DFT results

At the DFT (r2SCAN) level, Au2MgZr in Fm-3m shows a mean Bader basin volume (Mg) of 5.8 Å³, a mean Bader basin volume (Zr) of 14.0 Å³ and a mean Bader basin volume (Au) of 27.5 Å³.
According to DFT (r2SCAN), As3CuIr4La2 in P-4m2 has a volume of 18.3 Å³ per atom.
At the DFT (r2SCAN) level, Ba2InPt6Si in C2/m shows an absorption of a small sphere in water (400 to 700 nm) of 15 μm²/μm³ and an absorption of a small sphere in water (700 to 1350 nm) of 5.9 μm²/μm³.
According to r²SCAN+rVV10, monolayer MoS2 on Bi(01-12) has a unrelaxed work of separation of 0.362 J/m², a spacing of 3.47 Å and a work function of the contact of 4.22 eV.
According to DFT (r2SCAN), PtZnZr4 in I422 has a mean Bader basin volume (Zr) of 19.1 Å³, a mean Bader basin volume (Pt) of 25.7 Å³ and a mean Bader basin volume (Zn) of 18.7 Å³.
At the hybrid DFT (HSE06) level, SmNiP in P63/mmc (remark: 4f levels left out) shows a calculated band gap of 0.00 eV.
At the r²SCAN+U+rVV10 level, Br8Mg2MnNa in P2/m shows an energy above hull of 85 meV/atom and a density of 3.97 g/cm³.
According to DFT (r2SCAN), Zr2Mn3Ir in R-3m has a states at Fermi level with spin-orbit coupling of 0.81 per eV per atom and a cohesive energy with spin-orbit coupling of 5.01 eV/atom.
At the HSE06+SOC level, hole carriers in In3S5Tl in C2/m shows a Seebeck coefficient at 600 K (doping 1e+18 per cm³) of 679 μV/K, a Seebeck coefficient at 600 K (doping 1e+19 per cm³) of 481 μV/K, a Seebeck coefficient at 600 K (doping 1e+20 per cm³) of 284 μV/K and a Seebeck coefficient at 600 K (doping 1e+21 per cm³) of 117 μV/K.
According to r²SCAN+SOC, LaCuOSe (lanthanum copper oxyselenide) in P4/nmm has a undoped conductivity over relaxation time (a, 900 K) of 0.00014 ×10¹⁸ per Ω m s and a undoped conductivity over relaxation time (c, 900 K) of 1.4e-05 ×10¹⁸ per Ω m s.
According to DFT (r2SCAN), Ba4Ga2O in P2_1/m has a lattice constant a of 8.102 Å, a lattice constant b of 7.447 Å and a lattice constant c of 8.863 Å.
According to DFT (r2SCAN), NiF3 (nickel(III) fluoride) in R-3c (keeping the PdF3 lattice) has a lowest optical phonon at the zone centre (negative if imaginary) of -402.9 cm⁻¹.
According to DFT (r2SCAN), F as an interstitial at the interface of TiSi(010) on Si(110) (0.8×10¹⁴ per cm²) (remark: another sort of site lies lower; the contact is strongly strained; an idealized interface; this method failed its lab check) has a segregation energy (from the interior of Si) of -1.85 eV and a segregation energy (from the interior of TiSi) of -2.95 eV.
According to DFT (r2SCAN), ReO3 deposited on AlN (10-10) has an interface energy of -2.48 J/m².
According to DFT (r2SCAN), Pd4Sc5Zr in P4/mmm has a unscreened plasma energy of free electrons of 4.79 eV, a least unscreened plasma energy over polarisations of 3.06 eV, a lowest plasmon of 11.30 eV, a plasmonic quality −ε1/ε2 at 633 nm of 0.66, a sunlight absorbed by an opaque piece of 37 % and a daylight through a 10 nm film of 45 %.
At the DFT (r2SCAN) level, F2La3NbO4Se2 in Pnma shows an energy above hull of 0.0 meV/atom, a cohesive energy of 6.43 eV/atom and a density of 6.18 g/cm³.
According to DFT (r2SCAN), CaMgNiGa2 in P4/mmm has a volume of 19.8 Å³ per atom.
According to HSE06+D3, SnSe2 in I-42d has a calculated band gap of 1.96 eV. In the lab, SnSe2 (P-3m1) shows a band gap of 1.03 eV.
At the DFT (r2SCAN) level, Y12Fe5C15 in P-62m shows a largest spin moment within a sphere of 1.46 μB.
According to DFT (PBEsol), Ni4SbSc in F-43m has a shear modulus (Hill average) of 66.77 GPa, a Young's modulus (Hill average) of 176.7 GPa, an elastic constant C11 of 236.8 GPa, an elastic constant C12 of 131.8 GPa, an elastic constant C44 of 78.39 GPa and a Poisson's ratio (Hill average) of 0.323.
According to hybrid DFT (HSE06), Cu2GeHgSe2Te2 in Fmm2 (remark: doubtful: it includes the strain energy of another functional's geometry) has an energy of formation of -0.28 eV per atom.
According to r²SCAN+rVV10 with HSE06 band edges, Fm-3m Ag(100) on Cmce Ba5Sb4(100) (remark: this method failed a lab check: a barrier's change between two metals on one substrate) has an electron barrier of 0.208 eV and a hole barrier of 0.505 eV.
At the MACE-MPA-0 (machine-learned potential) level, the (001) In2IrSr surface in Cmcm (slab thickness = 4.0 Å) shows a surface energy of 0.77 J/m².
According to r²SCAN with HSE06 band edges, a Gd-for-Cu substitution (GdCu) in CuAu-ordered copper aluminium disulphide (optimal growth conditions for forming the defect) (remark: further charges may be stable) has a formation energy with Fermi level at valence band top (charge +1) of 2.43 eV, a formation energy with Fermi level at valence band top (charge 0) of 3.88 eV, a formation energy with Fermi level at valence band top (charge -1) of 6.51 eV, a formation energy with Fermi level at valence band top (charge -2) of 9.14 eV and a formation energy with Fermi level at valence band top (charge -3) of 12.60 eV.
According to DFT (r2SCAN), CrMnPt2 in Pmmm has a shear modulus of 105 GPa, a Young's modulus of 265 GPa, a Poisson ratio of 0.26, a density of 14.2 g/cm³, a hydrostatic bulk modulus of 187 GPa and a universal anisotropy index of 0.39.
According to rev-vdW-DF2, CdI2-type silicon(IV) sulfide (shear strain of +4.5% between the [0001] and [1-100] directions) has an energy relative to the unstrained cell of 1.123 meV/atom and a shear stress of 0.394 GPa.
At the DFT (r2SCAN) level, Am2BaO6Sr in P2_1/m shows a sizes of spin moments (with spin-orbit coupling, Am) of 4.40 μB.
According to r²SCAN+rVV10 with HSE06 band edges, a Ni-for-Ge substitution (NiGe) in GeSe4Sr2 in Ama2 has an emission width at 300 K (electron capture at charge 0) of 0.38 eV.
At the DFT (r2SCAN) level, SrPdIrO6 in P-31c (at 300 K) shows a median speed (heat carriers along the worst direction) of 1.6 km/s and a median lifetime (heat carriers along the worst direction) of 14 ps.
According to r²SCAN+rVV10, Fm-3m Ir(100) on I41/amd TiO2(112) has a shortest distance across of 2.04 Å and an interface dipole of 0.16 eV.
At the DFT (r2SCAN) level, Mg2Ni2Y5 in Cmce shows a field gradient Vzz (Mg) of -1.18 ×10²¹ V/m², a field gradient's asymmetry (Mg) of 0.11, a quadrupole coupling size (Mg) of 5.68 MHz, a highest NQR line (Mg) of 1.70 MHz, a field gradient Vzz (Ni) of -2.26 ×10²¹ V/m² and a field gradient's asymmetry (Ni) of 0.38.
At the rVV10 level, an atomically thin sheet of I7Nb3Te in P3m1 (2-layer) shows a cleavage energy of 0.40 J/m².